Computed values

Q: What does r2SCAN meta-GGA give for LaScPt2Zn (I-4m2)?
A: The unit cell volume is 208.4 Å³ and the number of formula units Z is 2.

Task: estimate the GGA-PBE result for C11b NbSi2 (I4/mmm).
Answer: unit cell volume (Z = 2) 89.03 Å³

Task: estimate the r2SCAN meta-GGA result for monoclinic NbYSe$_4$ (No. 15).
Answer: unit cell volume 597.7 Å³ and number of formula units Z 4

Task: estimate the HSE06 hybrid DFT result for MoCuAl2 (P4/mmm).
Answer: unit cell volume 56.05 Å³ and number of atoms in the cell 4

Task: estimate the r2SCAN meta-GGA result for cubic Cu$_2$S (No. 224).
Answer: unit cell volume 118.1 Å³ and number of atoms in the cell 6

Q: What does GFN1-xTB (tight binding) give for anatase TiO2 (I41/amd)?
A: The unit cell volume (12 atoms) is 122.1 Å³ and the volume per atom is 10.18 Å³.

Q: What does r2SCAN meta-GGA give for trigonal AlB$_2$N$_3$ (No. 156)?
A: The unit cell volume (6 atoms) is 44.36 Å³ and the volume per atom is 7.394 Å³.

Q: What does GGA-PBE give for tetragonal SnPbBa$_2$O$_6$ (No. 123)?
A: The unit cell volume is 160.5 Å³ and the number of atoms in the cell is 10.

Task: estimate the r2SCAN meta-GGA result for tetragonal IrSrN (No. 131).
Answer: unit cell volume (6 atoms) 111.4 Å³

Task: estimate the PBE+D3(BJ) result for rhombohedral Ba$_2$N (No. 166).
Answer: unit cell volume (hexagonal axes) 307.5 Å³ and number of atoms in the cell 9

Task: estimate the r2SCAN+rVV10 result for monoclinic C$_6$H$_{10}$Cl$_2$N$_4$ (No. 14).
Answer: unit cell volume (Z = 2) 425.9 Å³

Q: What does r2SCAN+rVV10 give for triclinic InSiS$_3$ (No. 1)?
A: The unit cell volume is 235.4 Å³, the number of formula units Z is 2 and the volume per atom is 23.54 Å³.

Task: estimate the r2SCAN meta-GGA result for rhombohedral VTh$_4$S$_5$ (No. 166).
Answer: unit cell volume (hexagonal axes, 30 atoms) 655.8 Å³

Task: estimate the r2SCAN meta-GGA result for orthorhombic ZnGeN$_2$.
Answer: unit cell volume 181.6 Å³ and number of atoms in the cell 16

Task: estimate the r2SCAN meta-GGA result for NaReN2 (R3m).
Answer: unit cell volume (hexagonal axes) 126.0 Å³ and number of formula units Z 3

Task: estimate the r2SCAN meta-GGA result for Ca4SiAs (P4/mmm).
Answer: unit cell volume 175.8 Å³ and number of atoms in the cell 6